Simulation summary

Formula & Space group & Case & Method & Surface ionization energy [eV] \\
\hline
Ba2ZnSe3 & Pnma & (100) surface, ending in Ba over Se, half a plane of Ba, Se, Zn and Se, from the bulk band edges & r²SCAN+rVV10 & 3.06 \\